1. BaCaZr₂O₆ (space group Pm): MACE-MPA-0 (machine-learned potential) (remark: doubtful) unit cell volume 151.7 Å³, number of formula units Z 1, volume per atom 15.17 Å³
2. TiNbB₄ (space group Cmcm): r2SCAN unit-cell volume 213.4 Å³, number of formula units Z 4
3. RbTi₂O₂F₅ (space group Pmmm): r2SCAN unit cell volume (Z = 1) 149.0 Å³
4. MgCd2ZnO4 (space group Pmm2): r2SCAN volume of the unit cell 111.0 Å³, number of formula units Z 1
5. Bi₂BrCl₇ (space group Imm2): r²SCAN+rVV10 volume of the unit cell 554.2 Å³, number of formula units Z 2
6. ZnCd₃O₄ (space group P-43m): r2SCAN volume of the conventional unit cell 120.2 Å³, number of atoms in the cell 8
7. HfNbFe₄ (space group F-43m): r2SCAN cell volume V (Z = 4) 337.4 Å³, volume per atom 14.06 Å³
8. Mg₂Cd₂S₃Se (space group R3m): r2SCAN volume of the conventional unit cell (hexagonal axes, 24 atoms) 596.3 Å³